DFT results

r2SCAN predicts that MgMoB₄ (space group Cmcm) has a total magnetic moment of 0.00 μB per formula unit.
r2SCAN predicts that TiP₂S₇ (space group Fdd2) has a total magnetic moment of 0.00 μB per formula unit.
LDA predicts that CsCr₂O₆ (space group Fd-3m) (remark: another spin order may be lower) has a total magnetic moment of 0.59 μB per formula unit.
r2SCAN0 gives Ba26YPO26 (space group Fm-3m) a total magnetic moment of 0.00 μB per formula unit.
r2SCAN predicts that Fe₁₉As₁₀ (space group P4) has a total magnetic moment of 52.52 μB per formula unit.
r2SCAN gives Sc₁₂IrIn₃ (space group P4/mmm) a total magnetic moment of 3.7 μB per formula unit.
r2SCAN gives Cs₂NaFe₂Co₁₀As₃₆ (space group P-3) (remark: the magnetic order is undecided) a total magnetic moment of 0.78 μB per formula unit.
PBEsol gives MnNbP₂ (space group P-3m1) (remark: another spin order may be lower) a total magnetic moment of 1.97 μB per formula unit.
r2SCAN gives K₂TiTeO₆ (space group Fm-3m) a total magnetic moment of 0.00 μB per formula unit.
LDA (VWN) predicts that VNbO₄ (space group Cmmm) (remark: other calculations of this phase find no net moment) has a total magnetic moment of 1.76 μB per formula unit.
r2SCAN+rVV10 predicts that Sm₃TiSb₅ (space group P6₃/mcm) (remark: 4f moments left out) has a total magnetic moment of 0.00 μB per formula unit.
r2SCAN+rVV10 predicts that Cu₄ZrS₄ (space group I-42m) has a total magnetic moment of 0.00 μB per formula unit.